Compound, Space group, Method, Result
ordered Ba0.5Sr1.5MgAs2, Cm, PBEsol, unit cell volume (20 atoms) 579.9 Å³; volume per atom 29.00 Å³
ScYN2, P4/mmm, r2SCAN, unit cell volume (4 atoms) 52.69 Å³
Ga3AlN2Sb2, Pmm2, PBEsol, unit cell volume 147.8 Å³; number of formula units Z 1
Ni2Pt3O8, R-3m, r2SCAN, "unit cell volume (hexagonal axes, 39 atoms) 466.0 Å³"
Cu2SiS3, Imm2, r2SCAN, unit cell volume 208.9 Å³; number of atoms in the cell 12; volume per atom 17.41 Å³
Mg2HgZn3S6, P3m1, SevenNet-l3i5 (machine-learned potential), unit cell volume 267.0 Å³; number of formula units Z 1
LiSr4B3N6, Im-3m, PBEsol, unit cell volume (28 atoms) 404.6 Å³; volume per atom 14.45 Å³
rhombohedral NdAlO3, -, r2SCAN, "unit cell volume (hexagonal axes, Z = 6) 317.7 Å³"
GeSi2O6, C2, rigid-ion Morse (force field), unit cell volume (18 atoms) 247.2 Å³
Rb2Mo2O7, C2/c, r2SCAN, unit cell volume (Z = 4) 857.1 Å³
Mn5Fe2Ni7, P4/mmm, r2SCAN, unit cell volume 170.7 Å³; number of atoms in the cell 14
TaNb2N3, P-6m2, PBEsol, unit cell volume (Z = 1) 63.89 Å³